Sn2Al2Sr3 (Immm), hole transport; HSE06+SOC; Seebeck coefficient at 900 K (doping 1e+18 per cm³) -7 μV/K; Seebeck coefficient at 900 K (doping 1e+19 per cm³) -7 μV/K; Seebeck coefficient at 900 K (doping 1e+20 per cm³) -8 μV/K; Seebeck coefficient at 900 K (doping 1e+21 per cm³) -11 μV/K
aluminate sodalite Al6Cd4O12S, electrons in the conduction band; HSE06+SOC; Seebeck coefficient at 900 K (doping 1e+18 per cm³) -521 μV/K; Seebeck coefficient at 900 K (doping 1e+19 per cm³) -324 μV/K; Seebeck coefficient at 900 K (doping 1e+20 per cm³) -145 μV/K
huntite-type erbium aluminum borate, electrons in the conduction band; r2SCAN+SOC; Seebeck coefficient at 900 K (doping 1e+18 per cm³) -782 μV/K; Seebeck coefficient at 900 K (doping 1e+19 per cm³) -583 μV/K; Seebeck coefficient at 900 K (doping 1e+20 per cm³) -384 μV/K; Seebeck coefficient at 900 K (doping 1e+21 per cm³) -182 μV/K
zirconium pentatelluride (Cm), hole transport; r2SCAN+SOC (remark: The undoped crystal's own electrons and holes change the coefficient by 10 μV/K or more up to 10¹⁸ per cm³ at 300 K, up to 10¹⁹ at 600 K and up to 10²⁰ at 900 K, and the second set's often at heavier doping and lower temperature too. Those values hang on the gap, and on giving electrons and holes the same relaxation time. r2SCAN usually makes a gap too narrow. HSE06 gives these bands a gap of 0.29 eV); Seebeck coefficient at 900 K (doping 1e+18 per cm³) 13 μV/K; Seebeck coefficient at 900 K (doping 1e+19 per cm³) 56 μV/K; Seebeck coefficient at 900 K (doping 1e+20 per cm³) 175 μV/K; Seebeck coefficient at 900 K (doping 1e+21 per cm³) 71 μV/K
YBa4SbO8 (Cmmm), hole transport; r2SCAN+SOC (remark: The holes are so heavy that they may hop rather than move in bands, which the calculation assumes); Seebeck coefficient at 900 K (doping 1e+18 per cm³) 813 μV/K; Seebeck coefficient at 900 K (doping 1e+19 per cm³) 614 μV/K; Seebeck coefficient at 900 K (doping 1e+20 per cm³) 416 μV/K; Seebeck coefficient at 900 K (doping 1e+21 per cm³) 223 μV/K
barium zinc pyrovanadate (P21/c), hole transport; r2SCAN+SOC (remark: The holes are so heavy that they may hop rather than move in bands, which the calculation assumes); Seebeck coefficient at 900 K (doping 1e+18 per cm³) 792 μV/K; Seebeck coefficient at 900 K (doping 1e+19 per cm³) 594 μV/K; Seebeck coefficient at 900 K (doping 1e+20 per cm³) 395 μV/K; Seebeck coefficient at 900 K (doping 1e+21 per cm³) 198 μV/K
TlC6OF5 (P-1), hole transport; r2SCAN+SOC (remark: The holes are so heavy that they may hop rather than move in bands, which the calculation assumes); Seebeck coefficient at 900 K (doping 1e+18 per cm³) 776 μV/K; Seebeck coefficient at 900 K (doping 1e+19 per cm³) 577 μV/K; Seebeck coefficient at 900 K (doping 1e+20 per cm³) 379 μV/K; Seebeck coefficient at 900 K (doping 1e+21 per cm³) 179 μV/K
changchengite (IrBiS), hole transport; r2SCAN+SOC (remark: The undoped crystal's own electrons and holes change the coefficient by 10 μV/K or more up to 10¹⁹ per cm³ at 900 K, and the second set's often at heavier doping and lower temperature too. Those values hang on the gap, and on giving electrons and holes the same relaxation time. r2SCAN usually makes a gap too narrow. HSE06 gives these bands a gap of 1.20 eV); Seebeck coefficient at 900 K (doping 1e+18 per cm³) 193 μV/K; Seebeck coefficient at 900 K (doping 1e+19 per cm³) 445 μV/K; Seebeck coefficient at 900 K (doping 1e+20 per cm³) 294 μV/K; Seebeck coefficient at 900 K (doping 1e+21 per cm³) 116 μV/K
Nb2NiSe2S4 (C2/m), holes; HSE06+SOC; Seebeck coefficient at 900 K (doping 1e+18 per cm³) -6 μV/K; Seebeck coefficient at 900 K (doping 1e+19 per cm³) -6 μV/K; Seebeck coefficient at 900 K (doping 1e+20 per cm³) -6 μV/K
ZnY2Se4 (Fd-3m), electrons in the conduction band; HSE06+SOC; Seebeck coefficient at 900 K (doping 1e+18 per cm³) -438 μV/K; Seebeck coefficient at 900 K (doping 1e+19 per cm³) -255 μV/K; Seebeck coefficient at 900 K (doping 1e+20 per cm³) -100 μV/K
Ni4Zr3Sb2As2 (I-42m), electrons in the conduction band; HSE06+SOC; Seebeck coefficient at 900 K (doping 1e+18 per cm³) -293 μV/K; Seebeck coefficient at 900 K (doping 1e+19 per cm³) -452 μV/K; Seebeck coefficient at 900 K (doping 1e+20 per cm³) -282 μV/K; Seebeck coefficient at 900 K (doping 1e+21 per cm³) -127 μV/K
ilmenite-type silver antimonate, hole transport; HSE06+SOC; Seebeck coefficient at 900 K (doping 1e+18 per cm³) 844 μV/K; Seebeck coefficient at 900 K (doping 1e+19 per cm³) 646 μV/K; Seebeck coefficient at 900 K (doping 1e+20 per cm³) 447 μV/K; Seebeck coefficient at 900 K (doping 1e+21 per cm³) 248 μV/K